SrZnO<sub>2</sub> (#62), point defect Se<sub>i</sub> by r2SCAN → Se–host binding energy for a single guest atom -2.56 eV, lattice volume expansion due to a single selenium interstitial 26.4 Å^3, change in total magnetization of the cell upon insertion of one Se atom 0.00 μB